## Mg2Pd4Cu3 [C2/m]
r2SCAN results
colour CIELAB (L*): 81
colour CIELAB (a*): 0.00
colour CIELAB (b*): 4
colour CIELAB (C*): 4

## MgPd2Ga8 [C2/m]
r2SCAN results
interband ε2 (3 eV): 13
interband ε2 (5 eV): 5.1

## Li3CrV2Se6 [C2/m]
r2SCAN results
site moments (Cr): 2.98 μB
site moments (V): 1.93 μB

## Sc4AuCd3 [P4/mmm]
r2SCAN results
bulk modulus: 82 GPa

## CrRh2 [Cmcm]
r2SCAN results
states at the Fermi level: 0.88 per eV per atom

## TlErS2 [R-3m], n-type carriers
HSE06 results
Seebeck coefficient at 300 K (doping 1e+18 per cm³): -574 μV/K
Seebeck coefficient at 300 K (doping 1e+19 per cm³): -376 μV/K
Seebeck coefficient at 300 K (doping 1e+20 per cm³): -187 μV/K
Seebeck coefficient at 300 K (doping 1e+21 per cm³): -51 μV/K

## Sr2MgAu7 [P-4m2]
r2SCAN results
field gradient Vzz (Sr): 4.28 ×10²¹ V/m²
field gradient's asymmetry (Sr): 0.03
quadrupole coupling size (Sr): 31.6 MHz
highest NQR line (Sr): 5.26 MHz
field gradient Vzz (Mg): 0.55 ×10²¹ V/m²
field gradient's asymmetry (Mg): 0.00

## Mn2PN3 [Cmc21]
HSE06 results
theoretical least direct gap: 3.85 eV

## (100)-oriented Ag4Al3 surface [Immm], 4.6 Å film
HSE03 results
theoretical band gap: 0.00 eV

## Bi4Ge3O12 [I-43d], interstitial Bi
r²SCAN with HSE06 band edges results
unpaired electrons (charge +3): 0.00
unpaired electrons (charge +1): 0.00
unpaired electrons (charge -1): 0.00
unpaired electrons (charge -2): 1
unpaired electrons (charge -3): 0.00

## Mn6Ge2B [P-62m], dilute solid solution of aluminum
r2SCAN results
remark: it replaces Ge; with a chemical potential of -0.48 eV for the replaced atom
heat of solution from its element: -0.12 eV

## LaY3B24 [Cmmm]
r2SCAN results
volume: 9.9 Å³/atom